Simulation summary

[r2SCAN+rVV10] Mn2AsTe (I4/mmm, tetragonal): largest atomic moment = 3.97 μB, magnetisation = 0.00 T, lead of parallel spins over the best other order = -343 meV per magnetic atom
[r²SCAN] IrNa2TeO6 (R3, rhombohedral) (remark: the magnetic order is undecided): largest atomic moment = 0.46 μB, magnetisation = 0.09 T, lead of parallel spins over the best other order = 0.0 meV per magnetic atom